[DFT-r2SCAN] Ba3Gd2O5Br2 [I4/mmm]: ΔEf = -3.14 eV/atom